formula	symmetry	method	magnetic moment [μB/formula unit]
Cl4 O1 Ta1 Tl1	C2/m	r²SCAN+rVV10	0.00